First-principles data

Compound & Space group & System & Functional & Remark & Result \\
\hline
LuGaO3 & Imma & - & DFT (PBEsol) & without LO-TO splitting & maximum zone-center phonon frequency (no LO-TO splitting) 698 cm^-1 \\
RbW$_{3}$Cl$_{9}$ & P$\bar{3}$, trigonal & - & r2SCAN+U shifted to the HSE06 gap & - & refractive index at 589 nm (E ⊥ c) 2.47; c-axis refractive index at 589 nm 2.45 \\
Sr$_{2}$Cu$_{3}$ZnSn$_{4}$ & P$\bar{4}$m2, tetragonal & - & DFT (r2SCAN) & - & Re(ε) at 633 nm -1.5; absorptive part ε$_{2}$ of the complex permittivity for 633 nm light 9.0 \\
Ba2BePaS5 & P21 & - & r2SCAN+rVV10 & - & calculated bandgap energy 0.29 eV \\
RePd$_{2}$PtO$_{6}$ & Cmmm, orthorhombic & - & DFT (PBEsol) & - & lowest ω$_{opt}$(Γ) (< 0 if imaginary) 75.84 cm^-1 \\
La$_{2}$Zn$_{3}$Ga$_{4}$Al & P$\bar{4}$m2, tetragonal & - & DFT (r2SCAN) & - & Ga 4s PDOS per atom integrated over occupied states 1.2; E$_{F}$-referenced center of mass of the occupied Ga 4s partial DOS -6.62 eV; Ga 4p PDOS per atom integrated over occupied states 2.6; E$_{F}$-referenced center of mass of the occupied Ga 4p partial DOS -2.87 eV; Al 3p PDOS per atom integrated over occupied states 2.2; E$_{F}$-referenced center of mass of the occupied Al 3p partial DOS -3.79 eV \\
Yb$_{2}$Pb & P6$_{3}$/mmc, hexagonal & - & DFT (r2SCAN) & - & Yb 5d PDOS per atom integrated over occupied states 1.6; E$_{F}$-referenced center of mass of the occupied Yb 5d partial DOS -2.70 eV; Yb 4f PDOS per atom integrated over occupied states 13.8; E$_{F}$-referenced center of mass of the occupied Yb 4f partial DOS -0.27 eV; Pb 6s PDOS per atom integrated over occupied states 1.3; E$_{F}$-referenced center of mass of the occupied Pb 6s partial DOS -8.84 eV \\
TlMo$_{3}$Te$_{3}$ & P6$_{3}$/m, hexagonal & mobile holes (h⁺) & r2SCAN+SOC & The undoped crystal's own electrons and holes change the coefficient by 10 μV/K or more up to 10²⁰ per cm³ at 300 K, up to 10²⁰ at 600 K and up to 10²⁰ at 900 K, and the second set's often at heavier doping and lower temperature too. Those values, of which some even have their sign reversed, hang on the overlap, and on giving electrons and holes the same relaxation time. r2SCAN can close a real gap. HSE06 gives these bands no gap & maximum PF/τ at 300 K 3.4 ×10¹⁰ W/(m K² s); maximum PF/τ at 600 K 0.23 ×10¹⁰ W/(m K² s) \\